Calculated properties

Compound & Symmetry & Functional & Result & experiment \\
\hline
orthorhombic AlMg$_{14}$Sb & Amm2 & r2SCAN meta-GGA & energy above hull 72 meV/atom; cohesive energy 1.89 eV/atom; states at Fermi level 0.33 per eV per atom; unenhanced Sommerfeld coefficient 12.3 mJ/(mol K²); density 2.28 g/cm³; formation energy with spin-orbit coupling -0.011 eV/atom & - \\
Fe3CoPd4 & C2/m & r2SCAN meta-GGA & energy above hull 78 meV/atom; cohesive energy 4.49 eV/atom; states at Fermi level 0.43 per eV per atom; unenhanced Sommerfeld coefficient 8.08 mJ/(mol K²); density 9.98 g/cm³ & - \\
monoclinic Al$_{2}$Au$_{7}$Ga & C2/c & r2SCAN meta-GGA & energy above hull 55 meV/atom; cohesive energy 3.59 eV/atom; states at Fermi level 0.26 per eV per atom; unenhanced Sommerfeld coefficient 6.2 mJ/(mol K²); density 14.3 g/cm³; formation energy with spin-orbit coupling -0.204 eV/atom & - \\
Y2ScIn3Te6 & C2/m & r²SCAN+rVV10 & energy above hull 24 meV/atom; cohesive energy 4.08 eV/atom; states at Fermi level 0.05 per eV per atom; unenhanced Sommerfeld coefficient 1.3 mJ/(mol K²); density 5.72 g/cm³; formation energy with spin-orbit coupling -1.077 eV/atom & - \\
triclinic Ca$_{7}$CrMn$_{7}$O$_{21}$Sr & P1 & r²SCAN+U & energy above hull 92 meV/atom; states at Fermi level 0.11 per eV per atom; unenhanced Sommerfeld coefficient 9.2 mJ/(mol K²); density 4.27 g/cm³ & - \\
HfZrSi2 & Pmn21 & r2SCAN meta-GGA & energy above hull 1 meV/atom; cohesive energy 6.26 eV/atom; states at Fermi level 0.21 per eV per atom; unenhanced Sommerfeld coefficient 1.92 mJ/(mol K²); density 7.82 g/cm³; formation energy with spin-orbit coupling -0.919 eV/atom & - \\
rhombohedral GeMn$_{3}$Nb$_{2}$ & R$\bar{3}$m & r2SCAN meta-GGA & energy above hull 35 meV/atom; cohesive energy 4.63 eV/atom; states at Fermi level 0.37 per eV per atom; unenhanced Sommerfeld coefficient 5.22 mJ/(mol K²); density 7.95 g/cm³ & - \\
Mn2Pt9Sb & P4/mmm & r2SCAN meta-GGA & energy above hull 32 meV/atom; cohesive energy 5.42 eV/atom; states at Fermi level 0.71 per eV per atom; unenhanced Sommerfeld coefficient 20.0 mJ/(mol K²); density 17.71 g/cm³; formation energy with spin-orbit coupling -0.377 eV/atom & - \\
tetragonal CuGe$_{3}$Pt$_{4}$Y$_{2}$ & P$\bar{4}$m2 & r2SCAN meta-GGA & energy above hull 20 meV/atom; cohesive energy 5.54 eV/atom; states at Fermi level 0.47 per eV per atom; unenhanced Sommerfeld coefficient 11.1 mJ/(mol K²); density 11.38 g/cm³; formation energy with spin-orbit coupling -0.878 eV/atom & - \\
rhombohedral LaPd$_{4}$Sc$_{2}$Zn & R$\bar{3}$m & r2SCAN meta-GGA & energy above hull 72 meV/atom; cohesive energy 4.51 eV/atom; states at Fermi level 0.64 per eV per atom; unenhanced Sommerfeld coefficient 12.00 mJ/(mol K²); density 7.66 g/cm³ & - \\
orthorhombic Ir$_{4}$Zn$_{9}$Zr$_{11}$ & Cmmm & r2SCAN meta-GGA & energy above hull 50 meV/atom; cohesive energy 4.88 eV/atom; states at Fermi level 0.48 per eV per atom; unenhanced Sommerfeld coefficient 27.1 mJ/(mol K²); density 8.82 g/cm³; formation energy with spin-orbit coupling -0.530 eV/atom & - \\
Mg2Si & Pnma & r2SCAN meta-GGA & energy above hull 89 meV/atom; cohesive energy 2.81 eV/atom; states at Fermi level 0.12 per eV per atom; unenhanced Sommerfeld coefficient 0.87 mJ/(mol K²); density 2.17 g/cm³ & Mg2Si (CaF2 type, Fm-3m): density 1.988 g/cm³ \\
monoclinic BaBi$_{2}$CuPt & P2$_{1}$/m & r²SCAN+rVV10 & energy above hull 50 meV/atom; cohesive energy 4.07 eV/atom; states at Fermi level 0.37 per eV per atom; unenhanced Sommerfeld coefficient 4.35 mJ/(mol K²); density 10.56 g/cm³; formation energy with spin-orbit coupling -0.511 eV/atom & - \\
MgCoGe & P4/nmm & r2SCAN meta-GGA & energy above hull 0.0 meV/atom; cohesive energy 3.65 eV/atom; states at Fermi level 0.41 per eV per atom; unenhanced Sommerfeld coefficient 2.91 mJ/(mol K²); density 5.69 g/cm³ & - \\
orthorhombic AsCoMn & Pnma & r2SCAN meta-GGA & energy above hull 37 meV/atom; cohesive energy 3.90 eV/atom; states at Fermi level 0.26 per eV per atom; unenhanced Sommerfeld coefficient 1.80 mJ/(mol K²); density 7.87 g/cm³ & - \\
rhombohedral Ga$_{3}$MgZn$_{2}$ & R$\bar{3}$m & r2SCAN meta-GGA & energy above hull 95 meV/atom; cohesive energy 2.18 eV/atom; states at Fermi level 0.31 per eV per atom; unenhanced Sommerfeld coefficient 4.38 mJ/(mol K²); density 5.80 g/cm³ & - \\
orthorhombic Ag$_{2}$La$_{3}$Mg$_{9}$ & Immm & r2SCAN meta-GGA & energy above hull 89 meV/atom; cohesive energy 2.45 eV/atom; states at Fermi level 0.75 per eV per atom; unenhanced Sommerfeld coefficient 24.8 mJ/(mol K²); density 3.94 g/cm³ & - \\
orthorhombic PtRhSr & Imma & r2SCAN meta-GGA & energy above hull 0.0 meV/atom; cohesive energy 4.97 eV/atom; states at Fermi level 0.50 per eV per atom; unenhanced Sommerfeld coefficient 3.54 mJ/(mol K²); density 11.04 g/cm³; formation energy with spin-orbit coupling -0.645 eV/atom & - \\
hexagonal Al$_{3}$CaTb$_{5}$ & P6$_{3}$/mcm & r2SCAN meta-GGA & energy above hull 19 meV/atom; states at Fermi level 0.82 per eV per atom; unenhanced Sommerfeld coefficient 17.37 mJ/(mol K²); density 6.34 g/cm³ & - \\
triclinic NbTaTe$_{4}$ & P1 & r²SCAN+rVV10 & energy above hull 8 meV/atom; cohesive energy 4.67 eV/atom; states at Fermi level 0.36 per eV per atom; unenhanced Sommerfeld coefficient 5.16 mJ/(mol K²); density 8.15 g/cm³; formation energy with spin-orbit coupling -0.480 eV/atom & - \\
hexagonal CaGaIn & P6$_{3}$mc & r2SCAN meta-GGA & energy above hull 18 meV/atom; cohesive energy 3.02 eV/atom; states at Fermi level 0.10 per eV per atom; unenhanced Sommerfeld coefficient 0.72 mJ/(mol K²); density 5.19 g/cm³ & - \\
Mg5NiPt4 & P4/mmm & r2SCAN meta-GGA & energy above hull 33 meV/atom; cohesive energy 4.34 eV/atom; states at Fermi level 0.22 per eV per atom; unenhanced Sommerfeld coefficient 5.2 mJ/(mol K²); density 10.56 g/cm³; formation energy with spin-orbit coupling -0.713 eV/atom & - \\
monoclinic MgRh$_{6}$Zn & C2/m & r2SCAN meta-GGA & energy above hull 36 meV/atom; cohesive energy 4.69 eV/atom; states at Fermi level 0.65 per eV per atom; unenhanced Sommerfeld coefficient 12.32 mJ/(mol K²); density 10.59 g/cm³ & - \\
tetragonal Au$_{3}$MoTi$_{4}$ & P4/mmm & r2SCAN meta-GGA & energy above hull 53 meV/atom; cohesive energy 4.70 eV/atom; states at Fermi level 0.87 per eV per atom; unenhanced Sommerfeld coefficient 16.40 mJ/(mol K²); density 10.85 g/cm³; formation energy with spin-orbit coupling -0.398 eV/atom & - \\
cubic FeNiRhZn & F$\bar{4}$3m & r2SCAN meta-GGA & energy above hull 26 meV/atom; cohesive energy 4.32 eV/atom; states at Fermi level 0.75 per eV per atom; unenhanced Sommerfeld coefficient 7.12 mJ/(mol K²); density 9.38 g/cm³ & - \\
hexagonal Al$_{2}$AuLa$_{6}$ & P$\bar{6}$2m & r2SCAN meta-GGA & energy above hull 62 meV/atom; cohesive energy 4.17 eV/atom; states at Fermi level 1.19 per eV per atom; unenhanced Sommerfeld coefficient 25.29 mJ/(mol K²); density 6.47 g/cm³; formation energy with spin-orbit coupling -0.377 eV/atom & - \\
CaY2MgO & P4/mmm & r2SCAN meta-GGA & energy above hull 87 meV/atom; cohesive energy 4.22 eV/atom; states at Fermi level 0.79 per eV per atom; unenhanced Sommerfeld coefficient 9.25 mJ/(mol K²); density 3.70 g/cm³ & - \\
tetragonal Al$_{4}$Fe$_{5}$V & P4/mmm & r2SCAN meta-GGA & energy above hull 65 meV/atom; cohesive energy 4.43 eV/atom; states at Fermi level 0.30 per eV per atom; unenhanced Sommerfeld coefficient 7.1 mJ/(mol K²); density 5.88 g/cm³ & - \\
CaMnIrGe2 & I-4m2 & r2SCAN meta-GGA & energy above hull 3 meV/atom; cohesive energy 4.66 eV/atom; states at Fermi level 0.41 per eV per atom; unenhanced Sommerfeld coefficient 4.80 mJ/(mol K²); density 8.02 g/cm³; formation energy with spin-orbit coupling -0.618 eV/atom & - \\
ErMn2Ge2 & I4/mmm & r2SCAN meta-GGA & energy above hull 0.0 meV/atom; states at Fermi level 0.51 per eV per atom; unenhanced Sommerfeld coefficient 6.00 mJ/(mol K²); density 7.91 g/cm³; net moment without 4f moments 0.00 μB per formula unit & - \\
La2AlSi & Pmc21 & r2SCAN meta-GGA & energy above hull 6 meV/atom; cohesive energy 4.69 eV/atom; states at Fermi level 0.45 per eV per atom; unenhanced Sommerfeld coefficient 4.24 mJ/(mol K²); density 4.98 g/cm³ & - \\
orthorhombic In$_{5}$Sn$_{7}$ & Pmm2 & r2SCAN meta-GGA & energy above hull 139 meV/atom; cohesive energy 2.76 eV/atom; states at Fermi level 0.49 per eV per atom; unenhanced Sommerfeld coefficient 13.9 mJ/(mol K²); density 7.22 g/cm³; formation energy with spin-orbit coupling 0.142 eV/atom & - \\